Computed values

1. K₂V₈O₂₁ [C2/m]: r2SCAN EFG tensor eigenvalue V_zz for K 2.29 ×10²¹ V/m², asymmetry parameter of the electric field gradient at K 0.48, K quadrupolar coupling constant C_Q (absolute value) 3.34 MHz, highest-frequency K NQR line 1.74 MHz
2. ε-TaN [P6̄2m], +3.6% [11̄00]/[112̄0] shear strain: HSE06 electronic density of states near the Fermi level (within about 0.2 eV) 0.066 states/eV per atom